First-principles data

Compound  Space group  Functional  Result
sodium iridium boride (Na2IrB)  P-3m1  DFT-r2SCAN  unit cell volume 79.16 Å³; number of atoms in the cell 4
rubidium mercury thallium chloride (RbHgTlCl6)  P312  DFT-PBEsol  unit cell volume 289.9 Å³; number of formula units Z 1
cesium scandium antimonide (CsScSb2)  P-6m2  DFT-r2SCAN  unit cell volume 153.0 Å³; number of atoms in the cell 4
As2 Ga5 N2 P1  Cm  PET-OMat-S (machine-learned potential)  unit cell volume 353.6 Å³; number of atoms in the cell 20
MgBeSn2P4  I-4  DFT-HSE06  unit cell volume (Z = 2) 353.6 Å³; volume per atom 22.10 Å³
Ta5Cr intermetallic  P-3m1  DFT-PBEsol  unit cell volume 99.81 Å³; number of atoms in the cell 6; volume per atom 16.63 Å³
Cd2MgSe3  I-4m2  DFT-PBE  unit cell volume (12 atoms) 344.1 Å³
Heusler Co2MnSi  -  PET-OMat (a learned potential that was trained on PBE), at its own relaxed structure and not DFT's  unit cell volume 178.4 Å³; number of atoms in the cell 16
FeRhPt2 intermetallic  Cmmm  DFT-r2SCAN  unit cell volume 114.4 Å³; number of atoms in the cell 8
Mo2C  R-3m  PET-OMAD-S (machine-learned potential)  unit cell volume (hexagonal axes) 108.7 Å³; number of formula units Z 3
magnesium tin nitride  P4/mmm  DFT-r2SCAN  unit cell volume (4 atoms) 44.16 Å³; volume per atom 11.04 Å³
gold indium tin antimonide (Au2InSn2Sb)  P-4m2  DFT-HSE06  unit cell volume (Z = 1) 151.8 Å³
Bi1 Lu2 P1  R-3m  MACE-MPA-0 (machine-learned potential)  unit cell volume (hexagonal axes) 299.1 Å³; number of formula units Z 3
NaSi3BO8  P-1  PBEsol, at 300 K with vibrations, on the crystal relaxed again in that  unit cell volume (26 atoms) 302.4 Å³
C14H14F2N2OZn  P-1  r2SCAN+D3(BJ)-ATM  unit cell volume 635.4 Å³; number of atoms in the cell 68
Fe3Ir4Ga intermetallic  P4/mmm  HISS  unit cell volume 108.8 Å³; number of atoms in the cell 8; volume per atom 13.60 Å³
hcp technetium  -  DFT-PBEsol  unit cell volume 28.01 Å³; number of atoms in the cell 2
magnesium gallium telluride (MgGa2Te2)  R-3m  rev-vdW-DF2  unit cell volume (hexagonal axes, 30 atoms) 865.2 Å³; volume per atom 28.84 Å³
Ag2 Ga1 S1 Sc1 Se3  P1  r2SCANh  unit cell volume (Z = 1) 202.5 Å³
Cl1 H2 K1 S1  Pmma  r2SCAN+rVV10  unit cell volume (Z = 2) 225.0 Å³
Au5Zn  R32  PET-OMat-S (machine-learned potential)  unit cell volume (hexagonal axes) 315.4 Å³; number of formula units Z 3; volume per atom 17.52 Å³
BaCaZnCd  F-43m  optB88-vdW  unit cell volume (16 atoms) 502.8 Å³
FeCoSn2  P6/mmm  MACE-MPA-0 (machine-learned potential)  unit cell volume (Z = 3) 208.5 Å³; volume per atom 17.38 Å³
Ge3SiO8  Cmmm  DFT-PBEsol  unit cell volume 222.2 Å³; number of formula units Z 2
corundum-type diindium trioxide  R-3c  MACE-MPA-0 (machine-learned potential)  unit cell volume (hexagonal axes, 30 atoms) 397.1 Å³
strontium tungsten oxide (SrW2O6)  P1  r2SCAN+U  unit cell volume (36 atoms) 473.4 Å³
zinc hafnium fluoride (ZnHfF6)  P-31c  DFT-PBE  unit cell volume 233.8 Å³; number of atoms in the cell 16
tetragonal tungstia  P4/nmm  DFT-r2SCAN  unit cell volume (Z = 2) 111.5 Å³
MgZnHf2O6  R3  SevenNet-l3i5 (machine-learned potential)  unit cell volume (hexagonal axes) 355.1 Å³; number of formula units Z 3; volume per atom 11.84 Å³
ZnRuAs2  R3m  MACE-MPA-0 (machine-learned potential)  unit cell volume (hexagonal axes) 264.0 Å³; number of formula units Z 3; volume per atom 22.00 Å³
elemental manganese  P4132  SevenNet-l3i5 (machine-learned potential)  unit cell volume (20 atoms) 218.8 Å³; volume per atom 10.94 Å³
Mn2Fe  C2/m  DFT-PBEsol  unit cell volume 121.6 Å³; number of formula units Z 4